According to HSE06, NiLi$_{7}$ in Fm$\bar{3}$m has a unit-cell volume of 521.5 Å³, a number of formula units Z of 4 and a volume per atom of 16.30 Å³.

According to r2SCAN+U+rVV10, inverse spinel NiFe$_{2}$O$_{4}$ in Imma has a unit-cell volume of 289.5 Å³ and a number of formula units Z of 4.